Simulation summary

| Compound | Space group | Theory | Result |
|---|---|---|---|
| Sc5CoRu4 | P4/mmm, No. 123 | r2SCAN+SOC | magnetocrystalline anisotropy energy per unit volume -0.041 MJ/m³ |
| Ca2FePt2 | Immm, No. 71 | r2SCAN+SOC | magnetocrystalline anisotropy energy per unit volume 7.76 MJ/m³; magnetic anisotropy ΔE 5.0 meV per magnetic atom |
| MgMnGa2 | P4/mmm | r2SCAN+SOC | magnetocrystalline anisotropy energy per unit volume 0.050 MJ/m³; magnetic anisotropy ΔE 0.020 meV per magnetic atom |
| Y2MgMnC | P4/mmm, No. 123 | r2SCAN+SOC | magnetocrystalline anisotropy energy per unit volume -0.17 MJ/m³ |
| Ti4TaMn5 | P4/mmm, No. 123 | r2SCAN+SOC | magnetocrystalline anisotropy energy per unit volume -0.52 MJ/m³; magnetic anisotropy ΔE -0.15 meV per magnetic atom; spin magnetization 0.32 T |
| SrIn2CrF8 | P-1 | r2SCAN+SOC | magnetocrystalline anisotropy energy per unit volume 0.33 MJ/m³; magnetic anisotropy ΔE 0.38 meV per magnetic atom; μ₀H_a 3.2 T; hardness parameter κ 2.51; theoretical maximum energy product 13 kJ/m³; spin magnetization 0.26 T |
| Pb3VCl8 | C222 | r2SCAN+SOC | magnetocrystalline anisotropy energy per unit volume 0.020 MJ/m³; magnetic anisotropy ΔE 0.046 meV per magnetic atom; spin magnetization 0.09 T |
| CrOBr | Pmmn | r2SCAN+SOC | magnetocrystalline anisotropy energy per unit volume 0.063 MJ/m³; magnetic anisotropy ΔE 0.021 meV per magnetic atom; spin magnetization 0.67 T |
| FePS | Pmn21 | r2SCAN+SOC | magnetocrystalline anisotropy energy per unit volume 0.17 MJ/m³; magnetic anisotropy ΔE 0.044 meV per magnetic atom |
| CrRhPt14 | P4/mmm, No. 123 | r2SCAN+SOC | magnetocrystalline anisotropy energy per unit volume -0.20 MJ/m³; magnetic anisotropy ΔE -0.31 meV per magnetic atom |
| Mn3Co4Al | I4/mmm, No. 139 | r2SCAN+SOC | magnetocrystalline anisotropy energy per unit volume -0.13 MJ/m³; magnetic anisotropy ΔE -0.011 meV per magnetic atom; spin magnetization 1.54 T |
| Y6MnAs2 | P-62m, No. 189 | r2SCAN+SOC | magnetocrystalline anisotropy energy per unit volume -0.17 MJ/m³; magnetic anisotropy ΔE -0.24 meV per magnetic atom; spin magnetization 0.07 T |